{"formula": "Li8BaZn", "sg": "P-6", "xc": "PBEsol", "total spin moment per formula unit [μB]": 0.00}
{"formula": "Y2Co2In", "sg": "Immm", "xc": "r2SCAN", "net moment [μB/formula unit]": 1.94}
{"formula": "V3Te4Se2", "sg": "P3m1, trigonal", "xc": "TM", "remark": "other calculations of this phase find no net moment", "total spin moment [μB per formula unit]": 3.02}
{"formula": "silicon monosulfide", "sg": "Cmcm, orthorhombic", "xc": "HSE06", "net moment per formula unit [μB]": 0.00}
{"formula": "Rb3(O2)F5", "sg": "Cc", "xc": "r2SCAN", "magnetic moment per formula unit [μB]": 0.00}
{"formula": "WVSSe3", "sg": "P3m1, trigonal", "xc": "LDA (VWN)", "remark": "another spin order may be lower", "net magnetic moment [μB/formula unit]": 0.63}
{"formula": "A-site-ordered perovskite BaLaCo2O6", "sg": "P4/mmm", "xc": "AM05", "remark": "doubtful", "total magnetization per formula unit [μ_B]": 4.44}
{"formula": "ThNH", "sg": "F-43m, cubic", "xc": "r²SCAN+rVV10", "total magnetic moment [μB per formula unit]": 0.00}
{"formula": "Sr6CaSn(BO3)6", "sg": "R-3, rhombohedral", "xc": "r²SCANh", "magnetic moment [μB/formula unit]": 0.00}
{"formula": "Gd3Pt5Pd2As4", "sg": "C2/m, monoclinic", "xc": "PBE+U", "net moment [μB/formula unit]": 0.00}
{"formula": "CsF", "sg": "P63/mmc", "xc": "r2SCAN", "total magnetization per formula unit [μ_B]": 0.00}
{"formula": "sodium arsenide", "sg": "Cmcm, orthorhombic", "xc": "r²SCAN+rVV10", "net magnetic moment [μB/formula unit]": 0.00}
{"formula": "Fe2TaNbO8", "sg": "Imm2, orthorhombic", "xc": "HSE06", "remark": "not the ground state", "net moment per formula unit [μB]": 10.00}
{"formula": "L12 NiPt3", "sg": "Pm-3m, cubic", "xc": "LDA", "remark": "doubtful; other calculations of this phase find no net moment", "total spin moment [μB per formula unit]": 1.04}
{"formula": "Ta2OTe4Br10", "sg": "P-1, triclinic", "xc": "r²SCAN+D4", "total spin moment [μB per formula unit]": 0.00}
{"formula": "Ba2Pt", "sg": "P-3m1, trigonal", "xc": "r²SCAN+rVV10", "magnetic moment per formula unit [μB]": 0.00}